Computed values

Compound & Space group & Theory & Remark & Result \\
\hline
NbMo3Ir6Co6 & Imm2 & r2SCAN & another spin order may be lower & total spin moment 7.34 μB/formula unit \\
cubic BaAuSi & P213 & r2SCAN & - & net moment per formula unit 0.00 μB \\
BaRh(BO3)2 & R-3 & r2SCAN & - & magnetic moment 0.00 μB/formula unit \\
orthorhombic MnFe3Co2 & Cmmm & r2SCAN+rVV10 & another spin order may be lower & total magnetic moment per formula unit 14.81 μB \\
monoclinic Cu2ThSe3 & C2/m & r2SCAN+rVV10 & - & net moment 0.00 μB/formula unit \\
orthorhombic SrZn5 & Pnma & r2SCAN & - & magnetic moment 0.00 μB/formula unit \\
triclinic Cs4Ag2VPS8 & P1 & HSEsol & - & net moment 0.00 μB/formula unit \\
rhombohedral CoTiCl6 & R-3 & SCAN & another spin order may be lower & net moment 3.00 μB/formula unit \\